Computed values

Compound	Symmetry	Functional	Result	lab value
NiZr5Sb3	P6_3/mcm, no. 193	r2SCAN	mass density 7.86 g/cc; signed distance to the hull of all other phases (positive above) -38 meV per atom; crystal binding energy relative to isolated atoms 5.32 eV per atom; DOS at the Fermi level 0.68 per eV per atom	-
W2ZnLa2Ba2O12	R-3, no. 148	r2SCAN	mass density 7.60 g/cc; signed distance to the hull of all other phases (positive above) 4 meV per atom; crystal binding energy relative to isolated atoms 6.31 eV per atom	-
YLiBr2	P6_3/mmc, no. 194	r2SCAN	mass density 4.62 g/cc; crystal binding energy relative to isolated atoms 3.53 eV per atom	-
Al2Pd	Fm-3m, no. 225	r2SCAN	mass density 5.18 g/cc; signed distance to the hull of all other phases (positive above) 39 meV per atom; crystal binding energy relative to isolated atoms 4.39 eV per atom; DOS at the Fermi level 0.37 per eV per atom	-
AlTi2N	P6_3/mmc, no. 194	r2SCAN	mass density 4.35 g/cc; crystal binding energy relative to isolated atoms 5.73 eV per atom; DOS at the Fermi level 0.458 per eV per atom	density 4.31 g/cm³ (H phase, 298 K, from X-ray lattice parameters)
IrLaSi3	I4mm, no. 107	r2SCAN	mass density 7.60 g/cc; signed distance to the hull of all other phases (positive above) -60 meV per atom; crystal binding energy relative to isolated atoms 5.91 eV per atom; DOS at the Fermi level 0.31 per eV per atom	-
NbAcBa2O6	Imm2, no. 44	r2SCAN	mass density 6.63 g/cc; crystal binding energy relative to isolated atoms 6.29 eV per atom	-
IrCr3O7F	Amm2, no. 38	r2SCAN	mass density 6.64 g/cc; signed distance to the hull of all other phases (positive above) -4 meV per atom; crystal binding energy relative to isolated atoms 5.22 eV per atom; DOS at the Fermi level 0.17 per eV per atom	-
KAgO	I4/mmm	r²SCAN+rVV10	mass density 4.21 g/cc; signed distance to the hull of all other phases (positive above) -26 meV per atom; crystal binding energy relative to isolated atoms 3.20 eV per atom	KAgO (tetragonal, I-4): density 4.01 g/cm³ (directly measured density)
ZnNiHf2	Fm-3m, no. 225	r2SCAN	mass density 11.85 g/cc; signed distance to the hull of all other phases (positive above) 119 meV per atom; crystal binding energy relative to isolated atoms 4.97 eV per atom; DOS at the Fermi level 0.46 per eV per atom	-
V2MnO7	C2/m, no. 12	r²SCAN+U	mass density 2.40 g/cc; signed distance to the hull of all other phases (positive above) 59 meV per atom	-
TaMoC2	R-3m	r2SCAN	mass density 11.63 g/cc; signed distance to the hull of all other phases (positive above) 157 meV per atom; crystal binding energy relative to isolated atoms 7.47 eV per atom; DOS at the Fermi level 0.43 per eV per atom	-
Au3LaSb2	P4/nmm, no. 129	r2SCAN	mass density 11.45 g/cc; signed distance to the hull of all other phases (positive above) 55 meV per atom; crystal binding energy relative to isolated atoms 3.77 eV per atom; DOS at the Fermi level 0.26 per eV per atom	-
MoHgLiO4	P-1, no. 2	r2SCAN	mass density 5.45 g/cc; signed distance to the hull of all other phases (positive above) 18 meV per atom; crystal binding energy relative to isolated atoms 4.54 eV per atom	-
CdNi2O4	I41/amd	r2SCAN	mass density 6.41 g/cc; signed distance to the hull of all other phases (positive above) 14 meV per atom; crystal binding energy relative to isolated atoms 4.22 eV per atom; DOS at the Fermi level 0.05 per eV per atom	-
Hf3Si2	P4/mbm, no. 127	PBE	mass density 10.84 g/cc; signed distance to the hull of all other phases (positive above) -22 meV per atom; crystal binding energy relative to isolated atoms 6.47 eV per atom; DOS at the Fermi level 0.72 per eV per atom	density 10.92 g/cm³ (U3Si2 type)